Computed values

cubic Ca₃PI₃(310) slab [I4₁32]
functional: r²SCAN
surface energy γ: 0.31 J/m2

GaTi3N2 [P63/mmc], (10-11) surface
functional: r²SCAN
surface energy γ: 1.89 J/m2

orthorhombic Tb₆Al₃Sb(110) slab [Pmc2₁]
functional: r²SCAN
surface energy γ: 1.09 J/m2

YBi2AlO6 [R3], (0001) surface
functional: r²SCAN
surface energy γ: 0.88 J/m2

hexagonal Zr₅CuSn₃(10-11) slab [P6₃/mcm], outermost layer a half layer of Zr₂Cu, subsurface Sn, Zr, ZrSn, Zr, Sn, Zr₂Cu and Sn
functional: r²SCAN
surface energy γ: 1.72 J/m2

hexagonal BaGeAs(11-20) slab [P-6m2], t_film = 4.6 Å
functional: r2SCAN+SOC
remark: doubtful: it includes the strain energy of another functional's geometry
surface energy γ: 0.39 J/m2

PdCrO₂ delafossite(01-12) slab, outermost layer O, subsurface PdCr
functional: r²SCAN
surface energy γ: 1.31 J/m2

Cs3HgCl5 [Pnma], (011) surface, ending in Cl over Cl and Hg
functional: r2SCAN+rVV10
surface energy γ: 0.21 J/m2

orthorhombic Sm₃SbO₇(110) slab [Cmcm]
functional: r²SCAN
surface energy γ: 1.31 J/m2

tetragonal ScVRu₂(310) slab [P4/mmm]
functional: r²SCAN
surface energy γ: 2.43 J/m2

stannite CuZn₂InS₄(101) slab
functional: r²SCAN
surface energy γ: 0.60 J/m2

monoclinic Si₃As₄O₁₂(100) slab [C2]
functional: r2SCAN+rVV10
remark: perhaps lowered by a distortion
surface energy γ: 0.89 J/m2

Hf6InSb [Pm-3], (312) surface
functional: r²SCAN
surface energy γ: 1.68 J/m2

tetragonal Cu₆AgZn₆(112) slab [I4/mmm]
functional: r²SCAN
surface energy γ: 1.35 J/m2

tetragonal Li₂PtIn₈(102) slab [P4/mmm]
functional: r²SCAN
surface energy γ: 0.55 J/m2

rhombohedral La₃SnO₆(10-11) slab [R-3], outermost layer a half layer of Sn, subsurface O
functional: r²SCAN
surface energy γ: 0.80 J/m2

orthorhombic ThNi₂RuBe₂(100) slab [Cmmm], spin-paired calculation
functional: r²SCAN
surface energy γ: 2.34 J/m2

monoclinic Al₄W₃Re₂O₂₁(101) slab [Pc]
functional: r²SCAN
remark: perhaps lowered by a distortion
surface energy γ: 1.03 J/m2

CaO2 [Pna21], (100) surface, 10.5 Å film
functional: HSE
surface energy γ: 1.20 J/m2

Ag3Sb [Pmmn], (021) surface
functional: r²SCAN
surface energy γ: 0.61 J/m2

tetragonal La₂CoO₄(105) slab [I4/mmm]
functional: r²SCAN
surface energy γ: 0.89 J/m2

monoclinic Ge₅Se₆(100) slab [C2/m]
functional: r²SCAN
surface energy γ: 0.16 J/m2

chalcopyrite BeSnP₂(211) slab
functional: r²SCAN
remark: may be polar
surface energy γ: 1.03 J/m2

orthorhombic SrAg₂(001) slab [Imma], outermost layer 2 Ag, subsurface Sr
functional: r²SCAN
surface energy γ: 0.80 J/m2